Simulation summary

When BaTaNbS6 in P3 is calculated with r2SCAN and r2SCAN+rVV10 (remark: signs depend on the cell's orientation), the ionic contribution to the Pockels coefficient r33 is 10.7 pm/V, the ionic contribution to the Pockels coefficient r11 is -4.50 pm/V, the ionic contribution to the Pockels coefficient r51 is -0.31 pm/V, the ionic contribution to the Pockels coefficient r13 is -1.44 pm/V, the ionic contribution to the Pockels coefficient r22 is -0.78 pm/V and the ionic contribution to the Pockels coefficient r41 is -0.17 pm/V.

We ran DFT (r2SCAN) on langasite-type Ca3Ga3NbO14Si2 (remark: signs depend on the cell's orientation) and found that its ionic contribution to the Pockels coefficient r11 is 0.43 pm/V and its ionic contribution to the Pockels coefficient r41 is -0.18 pm/V.

We ran r2SCAN and r2SCAN+rVV10 on orthorhombic ordered W0.5Mo0.5Te2 in Cmm2 (remark: signs depend on the cell's orientation) and found that its ionic contribution to the Pockels coefficient r23 is 0.21 pm/V, its ionic contribution to the Pockels coefficient r33 is 0.14 pm/V, its ionic contribution to the Pockels coefficient r42 is 0.01 pm/V, its ionic contribution to the Pockels coefficient r13 is -0.10 pm/V and its ionic contribution to the Pockels coefficient r51 is -0.09 pm/V.

When monoclinic B3Ca4DyO10 in Cm is calculated with DFT (r2SCAN) (remark: signs depend on the cell's orientation), the ionic contribution to the Pockels coefficient r62 is -0.68 pm/V, the ionic contribution to the Pockels coefficient r33 is 0.76 pm/V, the ionic contribution to the Pockels coefficient r21 is -0.25 pm/V, the ionic contribution to the Pockels coefficient r42 is -0.53 pm/V, the ionic contribution to the Pockels coefficient r31 is 0.58 pm/V and the ionic contribution to the Pockels coefficient r11 is 0.66 pm/V.